{"compound": "Mg2Zn3SSe4", "space_group": "R3m", "system": "-0.8% biaxial strain in the (10-10) plane", "method": "HSE06 hybrid DFT", "computed direct gap Eg,dir [eV]": 2.648, "energy relative to the unstrained structure [meV/atom]": 0.959, "⟨σ∥⟩ (tension positive) [GPa]": -0.814}
{"compound": "Ba(N3)2", "space_group": "P2_1/m", "system": "C substituting for N, site 2e at 0.35 0.25 0.89, in equilibrium with the phases into which the crystal would decompose", "method": "r²SCAN with HSE06 band edges", "ΔEf(q = 0) with the Fermi energy at the VBM [eV]": 2.32, "ΔEf(q = -1) with the Fermi energy at the VBM [eV]": 3.93}
{"compound": "BaSrTiS4", "space_group": "P2_1/m", "method": "r²SCAN+rVV10", "dE_g/dP [meV/GPa]": -27.1, "computed hydrostatic deformation potential of the gap (dE_g/dlnV) [eV]": 0.96, "computed direct band gap deformation potential ∂Eg,dir/∂ln V [eV]": 0.96, "bulk modulus −V(∂P/∂V) [GPa]": 35.4}
{"compound": "Ge6Si3P4S12", "space_group": "P-43m", "method": "r2SCAN meta-GGA", "E_f [eV per atom]": -0.39}
{"compound": "SnSi5", "space_group": "I-4m2", "method": "r2SCAN meta-GGA", "softest optical mode frequency at q = 0 (negative if unstable) [cm^-1]": 92.94, "mean phonon thermal conductivity κph at a temperature of 300 K [W m⁻¹ K⁻¹]": 47.27, "basal-plane (⊥ c) lattice thermal conductivity at T = 300 K [W m⁻¹ K⁻¹]": 54.96, "mean κ_lat of the monoisotopic crystal at T = 300 K [W m⁻¹ K⁻¹]": 51.79}
{"compound": "C30H22Cl4CuN8O4", "space_group": "P-1", "method": "r²SCAN+rVV10", "E_f [eV per atom]": -0.10}
{"compound": "LiTlCo2F8", "space_group": "Cmmm", "method": "r²SCAN+U", "electron density-of-states effective mass [mₑ]": 0.74, "conduction-band effective DOS at 300 K [cm⁻³]": 1.6e+19, "energy separation to the next conduction band of the same spin [eV]": 0.95, "hole mass [mₑ]": 44, "mdh* [mₑ]": 16, "effective density of states for holes at T = 300 K [cm⁻³]": 1.6e+21}
{"compound": "Na2LaReN4", "space_group": "I-4", "method": "PET-OMat-S (machine-learned potential)", "C44 [GPa]": 28.33, "Poisson's ratio (Voigt–Reuss–Hill average)": 0.323, "polycrystalline longitudinal sound velocity [km/s]": 4.075, "vt (polycrystal) [km/s]": 2.085, "Debye temperature (elastic) [K]": 265.8}
{"compound": "Cd2Sn2AsP3", "space_group": "Fmm2", "method": "SevenNet-0 (machine-learned potential)", "isotropic shear modulus μ (Hill approximation) [GPa]": 17.55, "Young's modulus (Voigt–Reuss–Hill average) [GPa]": 47.39, "highest Γ-point phonon frequency of the simulation cell [cm^-1]": 298.0, "CdSnAs2–CdSnP2 mixing energy (P-4m2 endmembers as reference) [meV/atom]": -4.427, "Poisson's ratio (Voigt–Reuss–Hill average)": 0.350, "polycrystalline longitudinal sound velocity [km/s]": 3.955}
{"compound": "SrNiAl4", "space_group": "Cmcm", "method": "r2SCAN meta-GGA", "unscreened Drude plasma energy [eV]": 4.83, "lowest principal unscreened plasma frequency [eV]": 3.54, "lowest plasmon energy [eV]": 14.02, "localized surface plasmon resonance quality factor −ε1/ε2 at 633 nm": 0.28, "opaque-surface solar absorptance α_sol [%]": 35, "fraction of daylight transmitted by a 10-nm-thick film [%]": 21}
{"compound": "CaCr2O6", "space_group": "C2/m", "method": "r²SCAN+U", "net spin moment [Bohr magnetons per atom]": 0.00}
{"compound": "Ir4ZnAl3", "space_group": "Pmmm", "method": "r2SCAN meta-GGA", "Ir 5d partial density of states at the Fermi level per eV per Ir atom": 0.17, "Zn 3d partial density of states at the Fermi level per eV per Zn atom": 0.014, "Al 3p partial density of states at the Fermi level per eV per Al atom": 0.075}
{"compound": "L21 Fe2VGe", "method": "r2SCAN meta-GGA", "remark": "metallic, and in good metals electrons carry most of the heat", "ratio of bulk modulus to shear modulus": 1.75, "speed of sound (longitudinal) [km/s]": 6.24, "S-wave velocity VS [km/s]": 3.56, "vm [km/s]": 3.95, "Debye temperature [K]": 516, "minimum lattice thermal conductivity κ_min [W m⁻¹ K⁻¹]": 1.4}
{"compound": "Pd5ZnSe", "space_group": "P4/mmm", "method": "r2SCAN meta-GGA", "electronic DOS at the Fermi energy [per eV per atom]": 0.26}
{"compound": "Zn2SSe", "space_group": "P-4m2", "system": "at 1.5 GPa", "method": "HSE06 hybrid DFT", "softest optical mode frequency at q = 0 (negative if unstable) [cm^-1]": 63.13}
{"compound": "Hf2GeN", "space_group": "P6_3/mmc", "system": "-2.4% biaxial strain in the (0001) plane", "method": "r2SCAN meta-GGA", "softest optical mode frequency at q = 0 (negative if unstable) [cm^-1]": 62.08}